{"compound": "monoclinic Ga2SSe2", "space_group": "Cm", "method": "PBEsol", "remark": "doubtful", "relative permittivity εr (electronic contribution, averaged over directions)": 7.717, "direction-averaged lattice contribution to the thermal conductivity at room temperature [W m⁻¹ K⁻¹]": 6.234, "mean κ_lat of the monoisotopic crystal at room temperature [W m⁻¹ K⁻¹]": 6.406, "orientationally averaged refractive index in the long-wavelength limit": 2.778}
{"compound": "trigonal SrAlGaGe2O8", "space_group": "P3", "method": "r2SCAN", "relative permittivity εr (electronic contribution, averaged over directions)": 2.733, "orientationally averaged refractive index in the long-wavelength limit": 1.653, "optical anisotropy Δn (ne − no)": -0.002}